r2SCAN shifted to the HSE06 gap gives CsSeF$_{6}$ in R$\bar{3}$m a computed optical absorption onset relative to E$_{g}$ of 0.06 eV, a lowest photon energy with direct absorption coefficient α$_{dir}$ ≥ 10 μm⁻¹ of 1.93 eV, a linear absorption coefficient (direct transitions, 589 nm) of 0.20 per μm and a theoretical maximum power conversion efficiency of a 0.5 μm thick solar cell from direct absorption of 7.0 %.